Computed values

Crystal; Space group; Theory; Remark; Result
HfTaCo₂; Fm-3m; DFT-PBEsol; -; magnetic moment per formula unit 0.00 μB
ReNi₇; Fm-3m; DFT-r2SCAN; -; magnetic moment per formula unit 3.35 μB
Cs₂Ba₃Bi₄; Pnma; r2SCAN+rVV10; -; total spin moment 0.00 μB/formula unit
Mg₄CdO₅; I4/m; DFT-r2SCAN; -; net magnetisation per formula unit 0.00 μ_B
AcIr₃Ga₂; P6/mmm; DFT-r2SCAN; -; net moment per formula unit 0.00 μB
IrCo2PtAl4; R-3m; DFT (LDA); another spin order may be lower; total spin moment per formula unit 1.08 μB
C7H12N2Cl2; Cmcm; HSE06+D3; -; magnetic moment 0.00 μB/formula unit
Co5B2P; I4/mcm; DFT-r2SCAN; -; magnetic moment 5.77 μB/formula unit